Simulation summary

r2SCAN+rVV10 gives monoclinic Na6At5Cl [C2/m] a unit cell volume of 800.9 Å³, a number of atoms in the cell of 24 and a volume per atom of 33.37 Å³.

PBE gives SnSi3 [P21/m] a unit cell volume of 380.0 Å³ and a number of atoms in the cell of 16.

rigid-ion Morse (force field) gives MnZrO3 [R3c] (remark: not the ground state) a volume of the conventional unit cell (hexagonal axes, 30 atoms) of 370.7 Å³ and a volume per atom of 12.36 Å³.

PBEsol gives tetragonal Rb2NbBr2I4 [I4/mmm] a volume of the unit cell of 665.8 Å³ and a number of formula units Z of 2.

LDA gives tetragonal Tl2HSCl [P4mm] a unit cell volume of 109.2 Å³, a number of atoms in the cell of 5 and a volume per atom of 21.83 Å³.

PBEsol gives tetragonal BaLa2HfO6 [P4/mmm] a volume of the conventional unit cell of 167.7 Å³, a number of atoms in the cell of 10 and a volume per atom of 16.77 Å³.

PBE predicts that cubic HfCo3 [Pm-3m] has a cell volume V of 51.84 Å³ and a number of formula units Z of 1.

LDA gives tetragonal SrZrPt2 [P4/mmm] a cell volume (Z = 1) of 82.93 Å³ and a volume per atom of 20.73 Å³.

PBEsol gives monoclinic SrCa3Zn4O8 [Pm] a unit cell volume of 195.3 Å³ and a number of formula units Z of 1.

PBE gives tetragonal GeHf5N8 [I-4] a unit cell volume of 412.5 Å³ and a number of atoms in the cell of 28.

Stillinger-Weber (force field) gives CdHgSe2 [P3m1] a cell volume V (4 atoms) of 111.7 Å³.

PBEsol predicts that tetragonal PbSnSe2 [P4/mmm] has a cell volume (Z = 1) of 109.6 Å³.

r2SCAN+rVV10 predicts that rhombohedral PdICl [R-3] has a cell volume V (hexagonal axes, Z = 18) of 1513 Å³.

PBE gives rhombohedral Li2TaNbO6 [R3] a unit cell volume (hexagonal axes) of 345.6 Å³ and a number of formula units Z of 3.

r2SCAN predicts that tetragonal ThCu2Sn2 [P4/nmm] has a unit cell volume (10 atoms) of 207.8 Å³.

HSE06 gives monoclinic IrNiCu5 [Cm] a cell volume (Z = 2) of 169.3 Å³.

PBEsol gives orthorhombic CsAgSe [Cmcm] a cell volume V of 465.5 Å³, a number of formula units Z of 4 and a volume per atom of 38.79 Å³.

PBEsol gives AuAg2I3 [Cmcm] a unit cell volume (Z = 4) of 668.1 Å³.

r2SCAN predicts that tetragonal rutile VO2 has a volume of the conventional unit cell of 58.32 Å³ and a number of atoms in the cell of 6.

r2SCAN+rVV10 predicts that NaGeCl3 [P21/c] has a unit-cell volume (20 atoms) of 545.2 Å³ and a volume per atom of 27.26 Å³.

HSE06+D3 gives wurtzite InP [P63mc] a cell volume V (Z = 2) of 99.08 Å³.

r2SCAN predicts that hexagonal RuAu [P-6m2] has a unit cell volume of 30.96 Å³ and a number of atoms in the cell of 2.

r2SCAN+D4 gives tetragonal LiAgSe [P4/mmm] a unit cell volume (Z = 4) of 233.6 Å³.

PBEsol gives tetragonal TiSi2C3 [I-4m2] a unit cell volume (12 atoms) of 134.2 Å³ and a volume per atom of 11.18 Å³.

r2SCAN+rVV10 predicts that tetragonal ZnIn2Se4 [I-4] has a unit cell volume of 375.1 Å³ and a number of atoms in the cell of 14.

SevenNet-0+D3(BJ) (machine-learned potential) gives K2ClBr [P-1] a unit-cell volume of 262.9 Å³ and a number of atoms in the cell of 8.

r2SCAN+rVV10 predicts that monoclinic Cu2ZrCl6 [Cm] has a unit-cell volume (18 atoms) of 412.2 Å³ and a volume per atom of 22.90 Å³.

r2SCAN+rVV10+SOC gives monoclinic SrZnInCd2 [C2] a unit-cell volume (Z = 2) of 245.5 Å³.

r2SCAN predicts that tetragonal CsNa2Mn3As3 [P4/nmm] has a cell volume V (Z = 2) of 444.4 Å³.

r2SCAN gives orthorhombic VAu2 [Cmcm] (remark: doubtful) a unit cell volume of 200.5 Å³ and a number of formula units Z of 4.

PBEsol gives cubic MgCr5Se8 [F-43m] a unit cell volume (56 atoms) of 1166 Å³.

r2SCAN gives AlInGaBAs4 [Pm] a unit cell volume (8 atoms) of 172.7 Å³ and a volume per atom of 21.59 Å³.